First-principles data

Compound & Space group & Theory & Mean interband ε2 from 800 to 2500 nm \\
\hline
RhIr2Pt2 & C2/m & r2SCAN meta-GGA & 95 \\